DFT results

## Y$_{3}$Ni$_{2}$PtIn$_{3}$ in P-62m, hexagonal
r2SCAN meta-GGA results
N(E$_{F}$): 0.90 per eV per atom

## CaIr5P2 in Immm
r2SCAN meta-GGA results
N(E$_{F}$): 0.49 per eV per atom

## Pd$_{5}$Ag$_{7}$ in C2/m, monoclinic
r2SCAN meta-GGA results
N(E$_{F}$): 0.29 per eV per atom

## Sr$_{2}$MgSn$_{2}$ in C2/m, monoclinic
r2SCAN meta-GGA results
N(E$_{F}$): 0.10 per eV per atom